{"compound": "In7Te10", "space_group": "R32", "system": "temperature: 300", "method": "GGA-PBEsol", "lattice thermal conductivity in its best direction at 300 K by the Boltzmann equation in PBEsol [W/(m K)]": 0.36, "mean lattice thermal conductivity with one isotope of each element at 300 K by the Boltzmann equation in PBEsol [W/(m K)]": 0.26, "share of the heat-carrying phonons' scattering that is by four-phonon collisions at 300 K by the Boltzmann equation in PBEsol [%]": 36.9, "free path beyond which half of the heat is carried at 300 K by the Boltzmann equation in PBEsol [nm]": 26.3, "lattice thermal conductivity along a at 300 K by the Boltzmann equation in PBEsol [W/(m K)]": 0.21, "lattice thermal conductivity along b at 300 K by the Boltzmann equation in PBEsol [W/(m K)]": 0.21}
{"compound": "lithium vanadium disulfide", "space_group": "R3m", "system": "temperature: 300", "method": "GGA-PBEsol", "lattice thermal conductivity in its best direction at 300 K by the Boltzmann equation in PBEsol [W/(m K)]": 17.12, "mean lattice thermal conductivity with one isotope of each element at 300 K by the Boltzmann equation in PBEsol [W/(m K)]": 12.85, "share of the heat-carrying phonons' scattering that is by four-phonon collisions at 300 K by the Boltzmann equation in PBEsol [%]": 10.1, "free path beyond which half of the heat is carried at 300 K by the Boltzmann equation in PBEsol [nm]": 22.0, "lattice thermal conductivity along a at 300 K by the Boltzmann equation in PBEsol [W/(m K)]": 17.12, "lattice thermal conductivity along b at 300 K by the Boltzmann equation in PBEsol [W/(m K)]": 17.12}